Within r²SCAN, Bi2Ca4O9 in P-3c1 is found to have a modulus of rigidity (G) of 50.4 GPa, a modulus of elasticity of 131 GPa, a Poisson coefficient of 0.30, a mass per unit volume of 5.53 g/cm^3, a bulk modulus (K) of 109 GPa and a universal elastic anisotropy index of 0.11.
PrNaP2S6 in P2_1/c was studied in r²SCAN, where its energy separation between the two highest valence bands equals 0.00 eV.
Mg2BiN3 in Cmc21 was studied in GW (G₀W₀@r²SCAN), where its calculated energy band gap equals 1.58 eV.
CuRh2Ni5 in I4/mmm was studied in r²SCAN, where its product of resistivity and electron mean free path along the least favourable axis equals 9.47 ×10⁻¹⁶ Ω m² and its spin polarization of the current equals 42 %.
Within r²SCAN+rVV10, InAgTeSe in I2_12_12_1 is found to have an rms displacement of Te along the a axis at 298 K of 0.135 Å, an rms displacement of Te along the b axis at 298 K of 0.152 Å, an rms thermal displacement of Te atoms parallel to c at 298 K of 0.149 Å, an rms displacement of Se along the a axis at 298 K of 0.143 Å, an rms displacement of Se along the b axis at 298 K of 0.139 Å and an rms thermal displacement of Se atoms parallel to c at 298 K of 0.157 Å.
Within r²SCAN, Al2SrAs2O7 in R32 (at 300 K) is found to have a phonon frequency at which cumulative κ_lat reaches 50% of the total of 61 1/cm and a phonon frequency at which cumulative κ_lat reaches 90% of the total of 157 1/cm.
Within HSE06, PdCoLi4O6 in C2 is found to have a largest magnitude of the magnetisation integrated over one Co-centred atomic sphere of 1.03 Bohr magnetons.
Within PBEsol, Zn4Hf3SnO12 in P-1 is found to have a formation enthalpy of -2.41 eV per atom.
LaMnTeO6 in C2/c was studied in r²SCAN+U, where its net magnetic moment μ equals 0.44 μ_B/atom.
Within r²SCAN+rVV10 with HSE06 band edges, a fluorine dopant on a bromine site in ZnBr2 in I4_1/acd (site 16d at 0 0.25 0.0, in the growth that favours it most) is found to have a defect formation energy with EF halfway between the VBM and CBM of 0.44 eV.
Within r²SCAN, Zn2Au4CuY in R-3m is found to have an asymmetry parameter η of the Y EFG tensor of 0.00, an EFG Vzz (Cu) of 0.77 ×10²¹ V/m², an asymmetry parameter η of the Cu EFG tensor of 0.00, an unsigned quadrupole coupling constant (QCC) of Cu of 4.08 MHz and a highest Cu NQR frequency of 2.04 MHz.
Within r²SCAN, Mo2Cu3K3S7 in P2_1 is found to have a volume of 25.8 A^3/atom.